[AFQMC on cohesion (against r²SCAN)] MgPbO3 (R3c): change in cohesive energy on going from DFT to auxiliary-field QMC = 0.10 eV per atom